DFT results

According to r²SCAN, silver copper sulfide in #63 has a unit cell volume of 219.9 Å³, a number of formula units Z of 4 and a volume per atom of 18.33 Å³.
At the GGA-PBEsol level, Cu2ScAlSe4 in Aem2 shows a unit cell volume (32 atoms) of 719.7 Å³.